First-principles data

crystal	symmetry	method	mean atoms-in-molecules (AIM) charge on Zr [e]	mean atoms-in-molecules (AIM) charge on Ti [e]	mean atoms-in-molecules (AIM) charge on Mo [e]
ZrTiMo14	Cmmm	DFT-r2SCAN	1.14	1.19	-0.17